DFT results

## orthorhombic strontium hafnium oxide in Pnma, #62
HSE06 hybrid DFT results
volume of the unit cell (Z = 4): 271.4 Å³
volume per atom: 13.57 Å³

## La₂ScIn₃Te₆ in Cm, #8
PET-OMat-S (machine-learned potential) results
volume of the unit cell: 865.6 Å³
number of atoms in the cell: 24

## matlockite-type SrFBr in P4/nmm, #129
PET-OMAD-S (machine-learned potential) results
volume of the unit cell (Z = 2): 127.4 Å³

## Sr₂ZnAsN in P2₁/m, #11
r2SCAN meta-GGA results
volume of the unit cell (Z = 2): 226.2 Å³

## SnGeTi₂O₈ in P3, #143
LDA+U results
volume of the unit cell: 249.3 Å³
number of formula units Z: 1
volume per atom: 20.77 Å³

## Na₄H₂O₂BrCl in Pm, #6
DFT (PBEsol) results
volume of the unit cell (Z = 1): 158.0 Å³

## La₂NiGaC in P4/mmm, #123
HISS results
volume of the unit cell: 106.6 Å³
number of formula units Z: 1
volume per atom: 21.33 Å³

## hcp zinc metal
MS2 results
volume of the unit cell (2 atoms): 28.14 Å³

## CGe₅Si₂ in Pmm2, #25
r2SCAN meta-GGA results
volume of the unit cell: 150.7 Å³
number of atoms in the cell: 8
volume per atom: 18.83 Å³

## Ta₃VO₁₀ in P1, #1
CHGNet 0.3.0 (machine-learned potential) results
volume of the unit cell: 169.1 Å³
number of atoms in the cell: 14

## ScBSb₂ in P3m1, #156
DFT (PBEsol) results
volume of the unit cell (4 atoms): 89.95 Å³

## TiNH in F4̄3m, #216
PBEsol+U results
volume of the unit cell: 101.2 Å³
number of formula units Z: 4

## PbSi6CGe6 in Cm
PET-OMAD-S (machine-learned potential) results
volume of the unit cell: 565.1 Å³
number of atoms in the cell: 28

## BaLa₂(Te₃O₈)(TeO₃)₂ in C2/c, #15
r2SCAN meta-GGA results
volume of the unit cell (Z = 4): 1469 Å³

## HgZnCr₂O₈ in P1̄, #2
r2SCAN+rVV10 results
volume of the unit cell: 160.7 Å³
number of formula units Z: 1
volume per atom: 13.39 Å³

## HfZrN₂O in I4mm, #107
r2SCAN meta-GGA results
volume of the unit cell: 174.8 Å³
number of formula units Z: 2

## GST225 in Cm, #8
DFT (PBE) results
volume of the unit cell (18 atoms): 580.5 Å³

## HfW₂N in P4/nmm, #129
DFT (PBEsol) results
volume of the unit cell (Z = 2): 109.5 Å³

## Sr₂NbMoO₆ in C2/m, #12
r2SCAN+rVV10 results
volume of the unit cell (20 atoms): 257.4 Å³
volume per atom: 12.87 Å³

## HgI₂Br in P1, #1
r2SCAN+D3(BJ) results
volume of the unit cell: 305.4 Å³
number of atoms in the cell: 8
volume per atom: 38.17 Å³

## Ag₃Sn in Pmmn, #59
DFT-LDA results
volume of the unit cell: 140.1 Å³
number of formula units Z: 2
volume per atom: 17.51 Å³

## Li₂Cu₃O₄ in C2/m, #12
r2SCAN+U results
volume of the unit cell: 171.0 Å³
number of formula units Z: 2

## Zr₆PtBi₂ in P6̄2m, #189
HSE06 hybrid DFT results
volume of the unit cell: 202.9 Å³
number of formula units Z: 1

## HfGeSi4N8 in P1
DFT (PBEsol) results
volume of the unit cell: 148.6 Å³
number of atoms in the cell: 14

## Pd2AuInSn in P3m1
DFT (PBEsol) results
volume of the unit cell: 94.73 Å³
number of atoms in the cell: 5

## V₅Ru in Cmmm, #65
r2SCAN meta-GGA results
volume of the unit cell: 158.0 Å³
number of atoms in the cell: 12

## Zn₃Se₂Te in P31m, #157
DFT (PBEsol) results
volume of the unit cell: 290.4 Å³
number of atoms in the cell: 12

## Nd₂CoO₄ in I4/mmm, #139
rigid-ion Morse (force field) results
volume of the unit cell (Z = 2): 190.2 Å³
volume per atom: 13.59 Å³

## EuAl(BO3)2 in R-3
r2SCAN meta-GGA results
volume of the unit cell (hexagonal axes): 301.5 Å³
number of formula units Z: 3
volume per atom: 10.05 Å³

## TaNbC₂ in C2/m, #12
DFT (PBEsol) results
volume of the unit cell: 175.5 Å³
number of formula units Z: 4

## AgBO2 in C2/m
MACE-MPA-0 (machine-learned potential) results
volume of the unit cell: 213.8 Å³
number of formula units Z: 4
volume per atom: 13.37 Å³

## LiBaHg₂F₈ in P1̄, #2
r2SCAN meta-GGA results
volume of the unit cell: 186.7 Å³
number of atoms in the cell: 12